Simulation summary

Nd2(CN2)S2 in C2/m, #12; r²SCAN (remark: 4f levels left out); E above hull: 0.0 meV/atom; calculated density: 4.85 g cm⁻³
Rb2Cu(SO4)2·6H2O in P21/c; r²SCAN; E above hull: 0.0 meV/atom; cohesive energy Ec: 3.87 eV/atom; calculated density: 2.61 g cm⁻³; vs observed: density 2.57 g/cm³
HfTe4Cl6 in P-1, #2; r2SCAN+rVV10; E above hull: 6 meV/atom; cohesive energy Ec: 3.42 eV/atom; calculated density: 4.46 g cm⁻³; E_form (SOC): -1.184 eV/atom
Pb2YAlS5 in Cmc21; r²SCAN; E above hull: 13 meV/atom; cohesive energy Ec: 4.44 eV/atom; calculated density: 5.22 g cm⁻³; E_form (SOC): -1.265 eV/atom
Cs3SrNi2F9 in P-3m1, #164; r2SCAN+U; E above hull: 32 meV/atom; calculated density: 5.19 g cm⁻³
TlAgMnBr4 in P21/m, #11; r2SCAN+U+rVV10; E above hull: 71 meV/atom; calculated density: 5.51 g cm⁻³; E_form (SOC): -0.852 eV/atom
SrNi2F8 in C2, #5; r2SCAN+U; E above hull: 38 meV/atom; calculated density: 4.21 g cm⁻³
Ba3Rh(CN)3 in P63/m, #176; r²SCAN; E above hull: 0.0 meV/atom; cohesive energy Ec: 5.62 eV/atom; calculated density: 4.55 g cm⁻³
Rb4CdBr6 in R-3c, #167; r2SCAN+rVV10; E above hull: 0.0 meV/atom; cohesive energy Ec: 2.99 eV/atom; calculated density: 3.98 g cm⁻³
K3AsO3S in R3c; r²SCAN; E above hull: 0.0 meV/atom; cohesive energy Ec: 3.80 eV/atom; calculated density: 2.63 g cm⁻³
InHTe in C2/m, #12; r2SCAN+rVV10; E above hull: 21 meV/atom; cohesive energy Ec: 2.77 eV/atom; calculated density: 4.66 g cm⁻³; E_form (SOC): -0.270 eV/atom
K2ZrBr4Cl2 in C2/m, #12; r2SCAN+rVV10; E above hull: 7 meV/atom; cohesive energy Ec: 3.80 eV/atom; calculated density: 3.41 g cm⁻³
CaHf(PO4)2 in Pnma, #62; r²SCAN; E above hull: 0.0 meV/atom; cohesive energy Ec: 6.25 eV/atom; calculated density: 4.48 g cm⁻³; E_form (SOC): -3.083 eV/atom
Ba2EuCmO6 in Fm-3m, #225; r²SCAN; E above hull: 15 meV/atom; cohesive energy Ec: 5.60 eV/atom; calculated density: 7.61 g cm⁻³; total magnetic moment: 11 μB per formula unit; E_form (SOC): -2.943 eV/atom
Sr5Np5O18 in P-1, #2; r2SCAN+U; E above hull: 0.0 meV/atom; calculated density: 7.44 g cm⁻³
BaCu2SnSe4 in Ama2, #40; r2SCAN+rVV10; E above hull: 4 meV/atom; cohesive energy Ec: 3.97 eV/atom; calculated density: 5.56 g cm⁻³; E_form (SOC): -0.868 eV/atom; vs observed: density 5.501 g/cm³ (orthorhombic, X-ray density)
C12H16CdN2O10 in P-1, #2; r2SCAN+rVV10; E above hull: 151 meV/atom; cohesive energy Ec: 4.76 eV/atom; calculated density: 2.11 g cm⁻³
RaNiO2 in Cmcm, #63; r2SCAN+U; E above hull: 0.0 meV/atom; calculated density: 7.87 g cm⁻³; E_form (SOC): -1.919 eV/atom
layered perovskite Rb2MnF4; r2SCAN+U; E above hull: 0.0 meV/atom; calculated density: 4.03 g cm⁻³; vs observed: density 3.95 g/cm³ (K2NiF4 type, 293 K, pycnometry)
PIO4 in C2/c, #15; r²SCAN; E above hull: 0.0 meV/atom; cohesive energy Ec: 4.04 eV/atom; calculated density: 4.12 g cm⁻³; E_form (SOC): -1.377 eV/atom
NaLi2SbCl6 in R3, #146; r²SCAN; E above hull: 28 meV/atom; cohesive energy Ec: 3.09 eV/atom; calculated density: 2.65 g cm⁻³; E_form (SOC): -1.632 eV/atom
KAuH in C2/m; r²SCAN; E above hull: 32 meV/atom; cohesive energy Ec: 2.50 eV/atom; calculated density: 5.46 g cm⁻³; E_form (SOC): -0.287 eV/atom
C11H10Cu2I2N2S in P-1, #2; r2SCAN+rVV10; E above hull: 224 meV/atom; cohesive energy Ec: 4.75 eV/atom; calculated density: 2.76 g cm⁻³; E_form (SOC): -0.035 eV/atom
Cs3Zn(NO3)I4 in Pnma; r2SCAN+rVV10; E above hull: 37 meV/atom; cohesive energy Ec: 3.21 eV/atom; calculated density: 4.26 g cm⁻³; E_form (SOC): -1.266 eV/atom